compound, method, maximum phonon frequency ω_max at Γ (with NAC) [1/cm]
Magnéli phase V4O7, "r2SCAN+U, with HSE06's ε∞", 728